We ran DFT-r2SCAN on YMgRh4Sb2 in R-3m and found that its total DOS at the Fermi energy calculated with SOC is 0.52 per eV per atom.

We ran DFT-r2SCAN on MgMn2Pt3 in P4/mmm and found that its total DOS at the Fermi energy calculated with SOC is 0.23 per eV per atom and its E_coh (SOC) is 4.70 eV atom⁻¹.

When orthorhombic AuGd₂Mg₃Pd₂Y in Amm2, #38 is calculated with DFT-r2SCAN, the total DOS at the Fermi energy calculated with SOC is 0.72 per eV per atom.

We ran r²SCAN+rVV10 on monoclinic Au₂Ca₃Sb₂ in C2/m, #12 and found that its total DOS at the Fermi energy calculated with SOC is 0.32 per eV per atom.